beta-Nb2C (P-31m), (10-11) surface, ending in Nb over Nb and C | r2SCAN | work function φ: 3.09 eV
Ti3Ir2Pd intermetallic (#123), (101)-oriented surface, 11.1 Å film | HSE06 | work function φ: 4.07 eV
ZrCoBC (P4/nmm), (001) surface | r2SCAN | work function φ: 4.10 eV
NbGa intermetallic (#141), (101)-oriented surface, 10.7 Å film | HSE06 | work function φ: 3.91 eV
MnFe3PtPd intermetallic (#25), (110)-oriented surface, 6.4 Å film | vdW-DF | work function φ: 4.50 eV
zirconium nickel antimonide Zr5NiSb3 (#193), (0001)-oriented surface, top layer Zr (out of Zr2Ni), then Zr3Sb3 | r2SCAN | work function φ: 3.17 eV
La2PdCu (Amm2), (011) surface, ending in half a plane of La over La and Pd | r2SCAN | work function φ: 2.62 eV
Mo3Sb7 (Im-3m), (211) surface | r2SCAN | work function φ: 4.48 eV
Ba5SrMg4 (P4/mmm), (101) surface, ending in Mg over Ba and Mg | r2SCAN | work function φ: 2.70 eV
BaZn2Bi2 intermetallic (#139), (100)-oriented surface, 7.5 Å film | BLYP | work function φ: 2.87 eV
tetragonal germanium monophosphide (110), 5.0 Å film | HSE06 | work function φ: 5.11 eV
YNi3Al9 intermetallic (#155), (10-11)-oriented surface, top layer half a plane of Al, then Al and Ni | r2SCAN | work function φ: 4.58 eV